Calculated properties

Calculations on triclinic C<sub>8</sub>H<sub>12</sub>BClN<sub>4</sub>Se<sub>2</sub>Zn (P-1) with r²SCAN+rVV10 yield a formation energy of -0.17 eV per atom.
With r²SCAN+U, we obtain for triclinic ordered Sr<sub>1.5</sub>Ca<sub>0.5</sub>NiWO<sub>6</sub> (P1) a formation energy of -2.62 eV per atom.
Calculations on hexagonal MnLuO<sub>3</sub> (P6<sub>3</sub>cm) with r²SCAN+U yield a formation energy of -3.04 eV per atom.
With r2SCAN, we obtain for monoclinic Pb<sub>2</sub>BrF<sub>3</sub> (C2/m) a formation energy of -2.20 eV per atom.